Rh2B [Pnnm]
functional: PBEsol+DMFT
Sommerfeld coefficient γ: 6.702 mJ/(mol K²)

V3Mo [C2/m]
functional: PBEsol+DMFT
Sommerfeld coefficient γ: 15.500 mJ/(mol K²)

IrCo5Al6 [Cmmm]
functional: PBEsol+DMFT
Sommerfeld coefficient γ: 16.76 mJ/(mol K²)

ScZrRuIr [F-43m]
functional: PBEsol+DMFT
Sommerfeld coefficient γ: 2.984 mJ/(mol K²)

Co4PtNi4(110) [I4/mmm], 10.6 Å film
functional: PBEsol+DMFT
Sommerfeld coefficient γ: 237.51 mJ/(mol K²)

V4IrNi3 [R-3m]
functional: PBEsol+DMFT
Sommerfeld coefficient γ: 48.248 mJ/(mol K²)

La2Co2Ge [R-3m]
functional: PBEsol+DMFT
Sommerfeld coefficient γ: 12.045 mJ/(mol K²)

D019 Fe3Ga [P63/mmc]
functional: PBEsol+DMFT
Sommerfeld coefficient γ: 82.00 mJ/(mol K²)